Within r2SCAN meta-GGA, Hf6PdCu [I4/mmm] is found to have an absorption cross section per particle volume (C_abs/V) for a small sphere immersed in water, 400 to 700 nm of 17 μm²/μm³ and an absorption cross section per particle volume (C_abs/V) for a small sphere immersed in water, 700 to 1350 nm of 4.0 μm²/μm³.
AuIn2 [Fm-3m] was studied in r2SCAN meta-GGA, where its net spin moment equals 0.00 μ_B/atom.
Ba5LaIn6 [Immm] was studied in r2SCAN meta-GGA, where its imaginary part of the interband dielectric function at 0.5 eV equals 54, its imaginary part of the interband dielectric function at 0.75 eV equals 32, its imaginary part of the interband dielectric function at 1 eV equals 20, its imaginary part of the interband dielectric function at 1.25 eV equals 23, its imaginary part of the interband dielectric function at 1.5 eV equals 25 and its imaginary part of the interband dielectric function at 2 eV equals 16.
Within r2SCAN meta-GGA, Bi2MgPdO6 [P21/c] is found to have an average partial charge on bismuth by Bader partitioning of 1.95 e, an average partial charge on magnesium by Bader partitioning of 1.76 e, an average partial charge on palladium by Bader partitioning of 1.47 e and an average partial charge on oxygen by Bader partitioning of -1.19 e.